CuMnHfS4 (space group Imma) was studied in r2SCAN meta-GGA, where its vibrational contribution to the entropy at 50 K equals 22.4 J/(mol K), its vibrational contribution to the entropy at 100 K equals 69.3 J/(mol K), its vibrational contribution to the entropy at 200 K equals 154.0 J/(mol K), its vibrational contribution to the entropy at 298 K equals 214.2 J/(mol K), its vibrational contribution to the entropy at 600 K equals 330.4 J/(mol K) and its vibrational contribution to the entropy at 1000 K equals 418.6 J/(mol K).
monoclinic BaN (space group #12) was studied in r2SCAN+rVV10, where its heat capacity at constant volume (50 K) equals 16.6 J/(mol K), its heat capacity at constant volume (100 K) equals 30.2 J/(mol K), its heat capacity at constant volume (200 K) equals 41.2 J/(mol K), its heat capacity at constant volume (298 K) equals 44.6 J/(mol K), its heat capacity at constant volume (600 K) equals 47.8 J/(mol K) and its heat capacity at constant volume (1000 K) equals 49.0 J/(mol K).
Within r2SCAN meta-GGA, tetragonal WPd2Ag (space group #123) is found to have a distance to the convex hull of 59 meV/atom, an E_coh per atom of 4.78 eV atom⁻¹, a density of states at the Fermi energy of 0.47 per eV per atom, a band-structure Sommerfeld coefficient γ_band of 4.40 mJ/(mol K²), a density of 13.48 g/cm³ and a formation energy E_f calculated with spin–orbit coupling (SOC) of -0.008 eV atom⁻¹.
ScAsO3 (space group Pnma) was studied in r2SCAN, harmonic, where its upper bound over lower bound of the lowest forbidden phonon frequency range (DFT-r2SCAN, 1 if there is none) equals 1, its r2SCAN zero-point vibrational energy equals 62.9 meV/atom and its vibrational entropy S_vib at 298 K (r2SCAN) equals 95.0 J/(mol K).
orthorhombic ZrRuGe2 (space group #55) was studied in r2SCAN meta-GGA, where its distance to the convex hull equals 0.0 meV/atom, its E_coh per atom equals 5.59 eV atom⁻¹, its density of states at the Fermi energy equals 0.40 per eV per atom, its band-structure Sommerfeld coefficient γ_band equals 3.76 mJ/(mol K²) and its density equals 8.56 g/cm³.
The (0001) surface of NiSn3 (space group P63/m) (4.0 Å film) was studied in PBEsol+DMFT, where its γ equals 14.072 mJ/(mol K²).
Within r2SCAN meta-GGA, alpha-Mg2C3 is found to have a vibrational contribution to the entropy at 50 K of 2.0 J/(mol K), a vibrational contribution to the entropy at 100 K of 12.0 J/(mol K), a vibrational contribution to the entropy at 200 K of 42.5 J/(mol K), a vibrational contribution to the entropy at 298 K of 72.0 J/(mol K), a vibrational contribution to the entropy at 600 K of 139.5 J/(mol K) and a vibrational contribution to the entropy at 1000 K of 196.5 J/(mol K).
monoclinic Sc4TiVCo6 (space group #12) was studied in PBEsol+DMFT, where its γ equals 58.98 mJ/(mol K²).
orthorhombic Cr2FeB2 (space group #71) was studied in r2SCAN meta-GGA, where its distance to the convex hull equals 100 meV/atom, its E_coh per atom equals 5.04 eV atom⁻¹, its density of states at the Fermi energy equals 0.41 per eV per atom, its band-structure Sommerfeld coefficient γ_band equals 4.80 mJ/(mol K²) and its density equals 6.75 g/cm³.
Within r2SCAN+rVV10, tetragonal CuAlBr4 (space group #112) is found to have a vibrational contribution to the entropy at 50 K of 52.2 J/(mol K), a vibrational contribution to the entropy at 100 K of 114.0 J/(mol K), a vibrational contribution to the entropy at 200 K of 196.8 J/(mol K), a vibrational contribution to the entropy at 298 K of 251.4 J/(mol K), a vibrational contribution to the entropy at 600 K of 352.2 J/(mol K) and a vibrational contribution to the entropy at 1000 K of 427.8 J/(mol K).
Within r2SCAN meta-GGA, cubic HfCoZnAl (space group #216) is found to have a distance to the convex hull of 110 meV/atom, an E_coh per atom of 4.38 eV atom⁻¹, a density of states at the Fermi energy of 0.18 per eV per atom, a band-structure Sommerfeld coefficient γ_band of 1.68 mJ/(mol K²), a density of 9.37 g/cm³ and a formation energy E_f calculated with spin–orbit coupling (SOC) of -0.346 eV atom⁻¹.
Within PBEsol+DMFT, B3 TiN is found to have a γ of 2.316 mJ/(mol K²). Measurements on TiN (Fm-3m) find a Sommerfeld coefficient of 2.5 mJ/(mol K²) (low-temperature specific heat).